r2SCAN run on LaMgNiAl in Cmc21 finished: energy above hull (E_hull) = 27 meV per atom, cohesive energy = 3.87 eV atom⁻¹, N(EF) = 0.36 per eV per atom, bare Sommerfeld coefficient = 3.40 mJ/(mol K²), mass per unit volume = 5.07 g cm⁻³
PBEsol+DMFT run on Heusler GaNi₂Hf finished: Sommerfeld coefficient = 8.016 mJ/(mol K²)
r2SCAN run on Cr₃NiAg₂Se₈ in #166 finished: lattice vibrational entropy at 50 K = 57 J/(mol K), lattice vibrational entropy at 100 K = 174 J/(mol K), lattice vibrational entropy at 200 K = 363 J/(mol K), lattice vibrational entropy at 298 K = 490 J/(mol K), lattice vibrational entropy at 600 K = 727 J/(mol K), lattice vibrational entropy at 1000 K = 903 J/(mol K)
r2SCAN run on TiPd₂Ge in #139 finished: energy above hull (E_hull) = 81 meV per atom, cohesive energy = 4.79 eV atom⁻¹, N(EF) = 0.28 per eV per atom, bare Sommerfeld coefficient = 2.64 mJ/(mol K²), mass per unit volume = 9.26 g cm⁻³